Simulation summary

When CsLiBaBr$_{4}$ in P2$_{1}$/m is calculated with r²SCAN+rVV10, the shortest Li–Br bond length is 2.43 Å, the shortest Ba–Br bond length is 3.23 Å and the shortest Cs–Br bond length is 3.55 Å. When KMg2FeAlSi3O12 in P1 is calculated with HSE06, the calculated smallest direct gap is 3.02 eV.